DFT results

- Na₃Y₃PaS₈ (R3̄m, rhombohedral): r2SCAN E_hull 20 meV per atom, energy of cohesion 5.12 eV/atom, mass density 3.71 g/cm3, ΔH_f (incl. SOC) -2.080 eV/atom
- CsRbMgSn (Amm2, orthorhombic): r2SCAN E_hull 6 meV per atom, energy of cohesion 1.84 eV/atom, mass density 3.27 g/cm3, ΔH_f (incl. SOC) -0.238 eV/atom
- NaLi2GdBi2 (P-3m1): r2SCAN E_hull 0.0 meV per atom, energy of cohesion 2.91 eV/atom, mass density 6.91 g/cm3, ΔH_f (incl. SOC) -0.753 eV/atom
- Ca₂TeAt₂ (P3̄m1, trigonal): r2SCAN+rVV10 E_hull 2 meV per atom, mass density 5.40 g/cm3, ΔH_f (incl. SOC) -1.624 eV/atom
- LiTlMnI₄ (I4̄, tetragonal): r2SCAN+U+rVV10 E_hull 69 meV per atom, mass density 4.83 g/cm3, ΔH_f (incl. SOC) -0.859 eV/atom
- CsFeSbCl6 (C2): r2SCAN+U+rVV10 E_hull 66 meV per atom, mass density 2.92 g/cm3, ΔH_f (incl. SOC) -1.343 eV/atom
- ordered Cs₁.₅K₀.₅CuCl₃ (P3̄m1, trigonal): r2SCAN+rVV10 E_hull 112 meV per atom, energy of cohesion 3.29 eV/atom, mass density 2.81 g/cm3
- FeC₃O₃S (P1̄, triclinic): r2SCAN+rVV10 E_hull 300 meV per atom, energy of cohesion 5.62 eV/atom, mass density 2.24 g/cm3
- SrPuO₂Cl (P2₁/m, monoclinic): r2SCAN E_hull 89 meV per atom, energy of cohesion 5.50 eV/atom, mass density 6.10 g/cm3, ΔH_f (incl. SOC) -3.081 eV/atom
- NaCuScCl₆ (C2, monoclinic): r2SCAN+U E_hull 23 meV per atom, mass density 2.65 g/cm3
- C₁₄H₁₆MgN₂O₁₂ (P1̄, triclinic): r2SCAN+rVV10 E_hull 304 meV per atom, energy of cohesion 4.83 eV/atom, mass density 1.71 g/cm3
- Rb₂NaMn₃F₁₂ (P1̄, triclinic): r2SCAN+U E_hull 0.0 meV per atom, mass density 3.61 g/cm3
- Rb₂Cu₂TiS₄ (P4₂/mcm, tetragonal): r2SCAN E_hull 0.0 meV per atom, energy of cohesion 4.11 eV/atom, mass density 3.79 g/cm3
- Pb2Rh2O7 (Fd-3m): r2SCAN E_hull 0.0 meV per atom, energy of cohesion 4.42 eV/atom, mass density 9.26 g/cm3, ΔH_f (incl. SOC) -1.062 eV/atom
- CsCoF₃ (C2/m, monoclinic): r2SCAN+U E_hull 0.0 meV per atom, mass density 4.96 g/cm3
- RbAg2Pb2F7 (Immm): r2SCAN E_hull 49 meV per atom, energy of cohesion 3.63 eV/atom, mass density 6.57 g/cm3, ΔH_f (incl. SOC) -2.052 eV/atom
- BaMn₂PN (Cmcm, orthorhombic): r2SCAN E_hull 24 meV per atom, energy of cohesion 4.18 eV/atom, mass density 5.18 g/cm3
- Ra₂Cu₂VF₁₂ (P1̄, triclinic): r2SCAN+U E_hull 2 meV per atom, mass density 5.95 g/cm3, ΔH_f (incl. SOC) -3.070 eV/atom
- Cu2ZnSnTe2Se2 (C2): r2SCAN+rVV10 E_hull 36 meV per atom, energy of cohesion 3.32 eV/atom, mass density 5.92 g/cm3, ΔH_f (incl. SOC) -0.338 eV/atom
- Ba₂LuPaO₆ (Fm3̄m, cubic): r2SCAN E_hull 20 meV per atom, energy of cohesion 6.81 eV/atom, mass density 7.78 g/cm3, ΔH_f (incl. SOC) -3.637 eV/atom
- Nd(SeO₃)Cl (Pnma, orthorhombic): r2SCAN (remark: 4f levels left out) E_hull 0.0 meV per atom, mass density 5.00 g/cm3
- ordered Rb₀.₅Li₀.₅InI₄ (P3̄, trigonal): r2SCAN+rVV10 E_hull 8 meV per atom, energy of cohesion 2.55 eV/atom, mass density 4.52 g/cm3, ΔH_f (incl. SOC) -0.922 eV/atom
- NaCu₂NpCl₈ (P1̄, triclinic): r2SCAN+rVV10 E_hull 39 meV per atom, energy of cohesion 3.63 eV/atom, mass density 3.71 g/cm3, ΔH_f (incl. SOC) -1.563 eV/atom
- copper phosphate (P3̄m1, trigonal): r2SCAN E_hull 128 meV per atom, energy of cohesion 4.71 eV/atom, mass density 3.60 g/cm3